First-principles data

At the DFT-r2SCAN level, RuCu2O5 (space group C2/m, No. 12) (remark: has imaginary modes; may be too low, without LO-TO splitting) shows a frequency of the highest phonon mode of 835 1/cm.

At the DFT-r2SCAN level, Li4BH10N3 (space group I213, No. 199) shows a frequency of the highest phonon mode of 3498 1/cm, an average phonon frequency ⟨ω⟩ of 1007 1/cm, a Debye temperature from the mean lattice vibrational frequency of 1931 K, a max. phononic bandgap width of 968 1/cm, a zero-point energy of 187.2 meV atom⁻¹ and a specific heat c_v at 298 K of 2.56 J g⁻¹ K⁻¹.

At the DFT-r2SCAN level, LaLi2NaP2 (space group P-3m1, No. 164) shows a frequency of the highest phonon mode of 419 1/cm, a frequency of the highest longitudinal optical (LO) mode at the Γ point of 419 1/cm, an average phonon frequency ⟨ω⟩ of 230 1/cm, a Debye temperature from the mean lattice vibrational frequency of 441 K, a max. phononic bandgap width of 36 1/cm and a zero-point energy of 42.8 meV atom⁻¹.

According to r²SCAN+rVV10, Sr8N4S (space group F-43m) has a frequency of the highest phonon mode of 427 1/cm, an average phonon frequency ⟨ω⟩ of 183 1/cm, a Debye temperature from the mean lattice vibrational frequency of 351 K, a max. phononic bandgap width of 7 1/cm, a zero-point energy of 34.0 meV atom⁻¹ and a specific heat c_v at 298 K of 0.379 J g⁻¹ K⁻¹.

According to DFT-r2SCAN, SnRbIO6 (space group P6322, No. 182) has a frequency of the highest phonon mode of 710 1/cm, a frequency of the highest longitudinal optical (LO) mode at the Γ point of 709 1/cm, an average phonon frequency ⟨ω⟩ of 370 1/cm, a Debye temperature from the mean lattice vibrational frequency of 709 K, a max. phononic bandgap width of 83 1/cm and a zero-point energy of 68.7 meV atom⁻¹.

At the DFT-r2SCAN level, Ga12CoU4 (space group Im-3m, No. 229) shows a frequency of the highest phonon mode of 233 1/cm, an average phonon frequency ⟨ω⟩ of 139 1/cm, a Debye temperature from the mean lattice vibrational frequency of 268 K, a max. phononic bandgap width of 31 1/cm, a zero-point energy of 25.9 meV atom⁻¹ and a specific heat c_v at 298 K of 0.220 J g⁻¹ K⁻¹.

At the r²SCAN+rVV10 level, Na2KSb (space group Fm-3m, No. 225) shows a frequency of the highest phonon mode of 191 1/cm, a frequency of the highest longitudinal optical (LO) mode at the Γ point of 167 1/cm, an average phonon frequency ⟨ω⟩ of 115 1/cm, a Debye temperature from the mean lattice vibrational frequency of 220 K, a max. phononic bandgap width of 0 1/cm and a zero-point energy of 21.4 meV atom⁻¹.

At the DFT-r2SCAN level, LiCsN2H4S2O6 (space group P-1, No. 2) shows a frequency of the highest phonon mode of 3488 1/cm, a frequency of the highest longitudinal optical (LO) mode at the Γ point of 3483 1/cm, an average phonon frequency ⟨ω⟩ of 801 1/cm, a Debye temperature from the mean lattice vibrational frequency of 1536 K, a max. phononic bandgap width of 1687 1/cm and a zero-point energy of 148.9 meV atom⁻¹.